DFT results

Formula; Space group; Functional; Result
Hf₃TiBi₂P₂; P3m1; HSE06; "cell volume V 163.6 Å³; number of formula units Z 1"
K₂RuH₆; Fm-3m; r²SCAN; "cell volume V 568.1 Å³; number of formula units Z 4; volume per atom 15.78 Å³"
CdPdAu₆; I4/mmm; PBEsol; "cell volume V 270.1 Å³; number of atoms in the cell 16; volume per atom 16.88 Å³"
Zr₃TaC₂; P-3m1; PBEsol; "cell volume V (12 atoms) 190.4 Å³; volume per atom 15.87 Å³"
elpasolite Cs₂KCrF₆; -; PBEsol; cell volume V (40 atoms) 715.1 Å³
molybdenum monoboride; Pnma; r²SCAN; "cell volume V 165.1 Å³; number of atoms in the cell 16; volume per atom 10.32 Å³"
Ag₃Bi₄O₁₂; Im-3; r²SCAN; cell volume V (38 atoms) 555.6 Å³
CaSbO₄; P-1; PBEsol; "cell volume V 170.5 Å³; number of formula units Z 2"
Fe₂Al₃Sn; Fd-3m; PBEsol; "cell volume V 1399 Å³; number of formula units Z 16; volume per atom 14.58 Å³"
CsAg3O2; P-3m1; r²SCAN; "cell volume V (Z = 1) 151.8 Å³; volume per atom 25.30 Å³"
Ta8Hg; I4/mmm; PBEsol; "cell volume V 322.5 Å³; number of atoms in the cell 18"
C15 ScCo₂; -; revTPSS; cell volume V (24 atoms) 315.6 Å³
Bi2O2Te; I4/mmm; HSE06; "cell volume V (Z = 2) 200.6 Å³; volume per atom 20.06 Å³"
tantalum dioxide; I4₁/amd; SevenNet-l3i5 (machine-learned potential); "cell volume V (Z = 4) 147.7 Å³; volume per atom 12.31 Å³"
CaMn₂Si₂C; P4/mmm; r²SCAN; "cell volume V 85.98 Å³; number of atoms in the cell 6"
Na2O; Pn-3m; vdW-DF-C09; "cell volume V 126.4 Å³; number of formula units Z 2"
GdCoPbSi₂; Ama2; PET-OMat-S (machine-learned potential); cell volume V (Z = 4) 383.0 Å³
La₂In₃Ga; Fmmm; r²SCAN; cell volume V (48 atoms) 1358 Å³
GaAlNAs; R3m; PBE; "cell volume V (hexagonal axes) 198.9 Å³; number of atoms in the cell 12"
Ba₂SiSb₆; R-3m; r²SCAN; "cell volume V (hexagonal axes) 837.0 Å³; number of formula units Z 3"
Na2CaSiO4; I-42m; r²SCAN; "cell volume V (16 atoms) 199.6 Å³; volume per atom 12.48 Å³"
sulvanite-type copper tantalum telluride; -; r²SCAN+rVV10; cell volume V (Z = 1) 205.6 Å³
W3Mo; Pm-3n; PET-OMAD-S (machine-learned potential); "cell volume V 126.7 Å³; number of formula units Z 2"
bismuth indate; Cm; r²SCAN+D4; "cell volume V (10 atoms) 159.3 Å³; volume per atom 15.93 Å³"